Simulation summary

[r2SCAN+rVV10] Ba₂GaTiS₅ (space group Cmc2₁): splitting between the top valence band and the next same-spin band = 1.56 eV
[r2SCAN+rVV10] Tl3PaPu3S8 (space group R-3m): splitting between the top valence band and the next same-spin band = 0.55 eV